Ni₂In₃ with silver occupying 4 out of 8 nickel sites and zinc occupying 2 out of 12 indium sites / DFT-r2SCAN / volume change on forming from the elements -5.84 % / heat of formation -0.117 eV/atom / energy above competing phases 0.029 eV/atom
BaPtZn3 (Imma) / DFT-r2SCAN / energy above hull 0.0 meV/atom / cohesive energy 2.94 eV/atom / states at Fermi level 0.59 per eV per atom / unenhanced Sommerfeld coefficient 6.95 mJ/(mol K²) / density 7.80 g/cm³ / formation energy with spin-orbit coupling -0.513 eV/atom
BaMg₂O₃ (Immm, no. 71) / DFT-PBEsol / lowest optical phonon at the zone centre (negative if imaginary) 104.5 cm⁻¹ / mean linear thermal expansion coefficient at 300 K 11.40 10⁻⁶/K / mean Grüneisen parameter at 300 K 1.542 / heat capacity at constant pressure at 300 K 122.64 J/(mol K) / entropy at 298.15 K 124.14 J/(mol K)
ScY₃Zn₄ (R3̄m, no. 166) / DFT-r2SCAN / energy above hull 15 meV/atom / cohesive energy 3.16 eV/atom / states at Fermi level 0.89 per eV per atom / unenhanced Sommerfeld coefficient 16.72 mJ/(mol K²) / density 5.49 g/cm³
Cr₃InMn₂Se₈ (R3̄m, no. 166) / DFT-r2SCAN / vibrational entropy (50 K) 49 J/(mol K) / vibrational entropy (100 K) 160 J/(mol K) / vibrational entropy (200 K) 347 J/(mol K) / vibrational entropy (298 K) 475 J/(mol K) / vibrational entropy (600 K) 711 J/(mol K) / vibrational entropy (1000 K) 888 J/(mol K)
Co₂Hf₃Mn (P3̄m1, no. 164) / PBEsol+DMFT / electronic heat capacity coefficient γ 17.202 mJ/(mol K²)
B₂CoTa₂ (P4/mbm, no. 127) / PBEsol+DMFT at 600 K with a fixed double counting / magnetic ions' share of the states at the poorer edge of the gap by DMFT, taken as 0 if there is no gap or a wide band sets it 0.00 % / electronic heat capacity coefficient by DMFT 43.0 mJ/(mol K²)
Sr3Nb2O7 (I4/mmm) / DFT-r2SCAN / energy above hull 12 meV/atom / cohesive energy 6.25 eV/atom / states at Fermi level 0.21 per eV per atom / unenhanced Sommerfeld coefficient 6.0 mJ/(mol K²) / density 5.55 g/cm³